DFT results

According to r2SCAN, trigonal AgCu2Pt3 (space group P-3m1) has a plasma frequency of 6.98 eV, a √⟨v_F²⟩ of 8.38 ×10⁵ m/s, a bulk resistivity × electron mean free path of 8.62 ×10⁻¹⁶ Ω m², a smallest intraband plasma frequency of 4.83 eV, a largest principal plasma frequency of 7.84 eV and a ρ × λ (best axis) of 6.90 ×10⁻¹⁶ Ω m².
At the r2SCAN level, tetragonal As2CaLaPd5 (space group P4/mmm) shows a plasma frequency of 3.49 eV, a √⟨v_F²⟩ of 6.29 ×10⁵ m/s, a bulk resistivity × electron mean free path of 26.5 ×10⁻¹⁶ Ω m², a smallest intraband plasma frequency of 2.71 eV, a largest principal plasma frequency of 3.83 eV and a ρ × λ (best axis) of 22.5 ×10⁻¹⁶ Ω m².
According to r2SCAN, tetragonal CrIrTi2 (space group P4/mmm) has a plasma frequency of 4.24 eV, a √⟨v_F²⟩ of 4.54 ×10⁵ m/s, a bulk resistivity × electron mean free path of 13.4 ×10⁻¹⁶ Ω m², a smallest intraband plasma frequency of 4.20 eV, a largest principal plasma frequency of 4.32 eV and a ρ × λ (best axis) of 11.9 ×10⁻¹⁶ Ω m².
At the r2SCAN level, hexagonal PdPtSn2Zn3 (space group P6_3/mmc) shows a plasma frequency of 5.83 eV, a √⟨v_F²⟩ of 9.83 ×10⁵ m/s, a bulk resistivity × electron mean free path of 14.5 ×10⁻¹⁶ Ω m², a smallest intraband plasma frequency of 4.70 eV, a largest principal plasma frequency of 6.32 eV and a ρ × λ (best axis) of 12.4 ×10⁻¹⁶ Ω m².
At the r2SCAN+rVV10 level, orthorhombic CaNSr2 (space group Immm) shows a plasma frequency of 2.60 eV, a √⟨v_F²⟩ of 3.92 ×10⁵ m/s, a bulk resistivity × electron mean free path of 30.5 ×10⁻¹⁶ Ω m², a smallest intraband plasma frequency of 2.43 eV, a largest principal plasma frequency of 2.71 eV and a ρ × λ (best axis) of 28.7 ×10⁻¹⁶ Ω m².
According to r2SCAN, cubic B6Gd (space group Pm-3m) has a plasma frequency of 4.92 eV, a √⟨v_F²⟩ of 7.80 ×10⁵ m/s and a bulk resistivity × electron mean free path of 16.4 ×10⁻¹⁶ Ω m².
According to r2SCAN+rVV10, Sc6BiSb2Te3 (space group C2/m) has a plasma frequency of 3.62 eV, a √⟨v_F²⟩ of 5.00 ×10⁵ m/s, a bulk resistivity × electron mean free path of 19.7 ×10⁻¹⁶ Ω m², a smallest intraband plasma frequency of 3.27 eV, a largest principal plasma frequency of 3.92 eV and a ρ × λ (best axis) of 17.2 ×10⁻¹⁶ Ω m².
At the r2SCAN level, tetragonal Pd5PtZn4 (space group P4/mmm) shows a plasma frequency of 6.14 eV, a √⟨v_F²⟩ of 8.33 ×10⁵ m/s, a bulk resistivity × electron mean free path of 11.2 ×10⁻¹⁶ Ω m², a smallest intraband plasma frequency of 6.10 eV, a largest principal plasma frequency of 6.22 eV and a ρ × λ (best axis) of 10.8 ×10⁻¹⁶ Ω m².